orthorhombic Ge1 P3 Rb5 in Pnma, no. 62, (100) facet, top layer Rb, then Rb; r²SCAN+rVV10 (remark: The ionisation energy lies outside the usual range, so it may be wrong); offset of the empty surface band minimum below the bulk CBM: 0.44 eV; mean in-plane tensile surface stress: 0.2 N/m
tetragonal ordered In0.5Al0.5P in P-4m2, no. 115, (112) facet, top layer P, then InAl; DFT-r2SCAN; offset of the empty surface band minimum below the bulk CBM: 0.36 eV; mean in-plane tensile surface stress: 0.5 N/m
Ga2Te3 in Cc, (010) surface, ending in GaTe2 over Te; r²SCAN+rVV10; offset of the empty surface band minimum below the bulk CBM: 0.23 eV; mean in-plane tensile surface stress: 0.0 N/m
K6MnS4 in P63mc, (11-20) surface, ending in K over KS; r²SCAN+rVV10; offset of the empty surface band minimum below the bulk CBM: 0.28 eV; mean in-plane tensile surface stress: 0.0 N/m